LaY(AsO4)2 in I-4 by r2SCAN meta-GGA -> E above hull 24 meV per atom, cohesive energy 5.63 eV per atom, density 5.60 g/cm3
Mg3MnO4 in I4/mmm by r2SCAN+U -> E above hull 24 meV per atom, density 4.06 g/cm3
ZnBeSe2 in I-42d by r2SCAN meta-GGA -> E above hull 10 meV per atom, cohesive energy 3.47 eV per atom, density 4.88 g/cm3
LiAg2CuBr4 in Pmn21 by r2SCAN+rVV10 -> E above hull 57 meV per atom, cohesive energy 2.94 eV per atom, density 4.81 g/cm3
beta-gallium oxyhydroxide by r2SCAN meta-GGA -> E above hull 14 meV per atom, cohesive energy 4.42 eV per atom, density 5.41 g/cm3 [measured: GaO(OH) (orthorhombic, Pnma): density 5.23 g/cm³ (298 K)]
Rb2VOF4 in Pna21 by r2SCAN+U -> E above hull 0.0 meV per atom, density 3.96 g/cm3
CsAsP2O8 in P-3 by r2SCAN meta-GGA -> E above hull 0.0 meV per atom, cohesive energy 4.82 eV per atom, density 3.78 g/cm3
C4H14Cl4N2Pd in P21/c by r2SCAN+rVV10 -> E above hull 45 meV per atom, cohesive energy 3.77 eV per atom, density 2.21 g/cm3
TeSO4 in Ima2 by r2SCAN meta-GGA -> E above hull 92 meV per atom, cohesive energy 3.82 eV per atom, density 4.11 g/cm3, ΔE_f with SOC -1.042 eV per atom
Cs3PuF7 in Cm by r2SCAN+U -> E above hull 14 meV per atom, density 4.95 g/cm3
CsInP2Se7 in C2 by r2SCAN+rVV10 -> E above hull 25 meV per atom, cohesive energy 3.17 eV per atom, density 4.38 g/cm3
HgCdS2 in Pmn21 by r2SCAN+rVV10 -> E above hull 25 meV per atom, cohesive energy 2.55 eV per atom, density 6.18 g/cm3, ΔE_f with SOC -0.494 eV per atom
In2AlAsSe3 in Cm by r2SCAN+rVV10 -> E above hull 34 meV per atom, cohesive energy 3.56 eV per atom, density 4.96 g/cm3
Rb2DyHoTe4 in P2/m by r2SCAN+rVV10 (remark: 4f levels left out) -> E above hull 0.0 meV per atom, density 5.75 g/cm3
BaP2O6 in P212121 by r2SCAN meta-GGA -> E above hull 0.0 meV per atom, cohesive energy 5.61 eV per atom, density 3.88 g/cm3 [measured: BaP2O6 (amorphous): density 3.66 g/cm³ (melt-quenched glass)]
BiGa2Te4 in I4/m by r2SCAN+rVV10 -> E above hull 82 meV per atom, cohesive energy 2.93 eV per atom, density 6.26 g/cm3, ΔE_f with SOC -0.257 eV per atom
Bi2MgS4 in R-3m by r2SCAN+rVV10 -> E above hull 48 meV per atom, cohesive energy 3.51 eV per atom, density 5.69 g/cm3, ΔE_f with SOC -0.671 eV per atom
Cs4Sm3TmSe8 in R-3m by r2SCAN+rVV10 -> E above hull 3 meV per atom, density 5.67 g/cm3
Zr3VS8 in R-3m by r2SCAN+rVV10 -> E above hull 82 meV per atom, cohesive energy 5.50 eV per atom, density 3.62 g/cm3
Cs2NbCl5F in I4mm by r2SCAN+rVV10 -> E above hull 2 meV per atom, cohesive energy 4.02 eV per atom, density 3.50 g/cm3
Rb2LiGdBr6 in Fm-3m by r2SCAN+rVV10 -> E above hull 24 meV per atom, cohesive energy 3.66 eV per atom, density 4.17 g/cm3
C15H19AuClN3O in P21 by r2SCAN+rVV10 -> E above hull 201 meV per atom, cohesive energy 4.68 eV per atom, density 2.07 g/cm3, ΔE_f with SOC -0.115 eV per atom
Cs3PrEr2Te6 in C2/m by r2SCAN+rVV10 (remark: 4f levels left out) -> E above hull 4 meV per atom, density 5.78 g/cm3, ΔE_f with SOC -1.639 eV per atom
Ba2CuSn2F14 in C2/c by r2SCAN meta-GGA -> E above hull 65 meV per atom, cohesive energy 4.47 eV per atom, density 4.79 g/cm3, ΔE_f with SOC -3.059 eV per atom